YZnGa intermetallic [P-6m2] | r²SCAN | hyperbolic bandwidth: 0.00 eV | average interband ε₂ between 800 and 2500 nm: 19
Ni2PdGe4 (nickel palladium germanide) [R-3m] | r²SCAN | hyperbolic bandwidth: 0.00 eV | average interband ε₂ between 800 and 2500 nm: 30
Sr2Pd4AgGa3 intermetallic [P-4m2] | r²SCAN | hyperbolic bandwidth: 0.00 eV | average interband ε₂ between 800 and 2500 nm: 37
Ca2RuPdN (calcium ruthenium palladium nitride) [P4/mmm] | r²SCAN | hyperbolic bandwidth: 0.00 eV | average interband ε₂ between 800 and 2500 nm: 28